crystal, symmetry, theory, remark, result
Bi4Cd3K4Sr, I-42m, DFT (PBEsol), -, cell volume V (Z = 2) 850.1 Å³; volume per atom 35.42 Å³
CCdTi2, R-3m, DFT (PBEsol), -, "cell volume V (hexagonal axes, 12 atoms) 174.2 Å³"
ordered In0.5Al1.5Te3, P1, HSE06 hybrid DFT, -, cell volume V (10 atoms) 337.2 Å³; volume per atom 33.72 Å³
Mo2SeTe3, Pm, vdW-DF2, -, cell volume V 171.2 Å³; number of formula units Z 1; volume per atom 28.53 Å³
Cs2GeSe3, C2/m, r2SCAN+rVV10, -, cell volume V (24 atoms) 889.2 Å³
Mn2SiW, Ama2, HSE06 hybrid DFT, -, cell volume V (Z = 4) 192.0 Å³
GaHfRh2, Immm, HSE06 hybrid DFT, -, cell volume V 122.0 Å³; number of formula units Z 2
Au5CaZn, I-4m2, r2SCAN meta-GGA, -, cell volume V (14 atoms) 264.6 Å³
CsBi3Se5, Pnma, HSE06 hybrid DFT, -, cell volume V (36 atoms) 1204 Å³; volume per atom 33.44 Å³
B2FHO4Pb, P1, r2SCAN+rVV10, -, cell volume V (9 atoms) 86.85 Å³
HfK2Se3, Cmc21, DFT (PBE), -, cell volume V (Z = 4) 802.1 Å³
cobalt thiophosphate, C2/m, B3LYP, it relaxed far from the starting structure, cell volume V 685.8 Å³; number of formula units Z 4; volume per atom 34.29 Å³
CrCuHfSe4, P2/m, DFT (PBEsol), -, cell volume V 272.7 Å³; number of formula units Z 2
InY3, P4/mmm, rMS-RPBEl, -, cell volume V (Z = 1) 122.8 Å³
argutite (germanium(IV) oxide), -, PET-OMat-S+D3(BJ) (machine-learned potential), -, cell volume V 57.56 Å³; number of atoms in the cell 6; volume per atom 9.593 Å³
B2O9S2, C2, HSE06+D3, -, cell volume V (26 atoms) 281.2 Å³
Au8CaGa4, I4/mmm, r2SCAN meta-GGA, -, cell volume V (26 atoms) 467.7 Å³
B3SbAs2, Imm2, DFT (PBEsol), -, cell volume V 179.7 Å³; number of formula units Z 2
O5TaV, Pnma, PBE+U, -, cell volume V 477.7 Å³; number of atoms in the cell 28
AlB2-type hafnium diboride, P6/mmm, TPSS, -, cell volume V 29.47 Å³; number of formula units Z 1
As2Pd2Sr, I4/mmm, DFT (PBEsol), -, cell volume V 193.8 Å³; number of atoms in the cell 10
B3Ir2, P63/mmc, MACE-MPA-0 (machine-learned potential), doubtful: it relaxed to a cell whose proportions differ from the given one's by over 8%, cell volume V (10 atoms) 98.28 Å³
H6PdSr, R-3m, OFR2, -, cell volume V (hexagonal axes) 240.2 Å³; number of atoms in the cell 24; volume per atom 10.01 Å³
AlMo3, Immm, DFT (PBEsol), -, cell volume V 120.8 Å³; number of formula units Z 2; volume per atom 15.11 Å³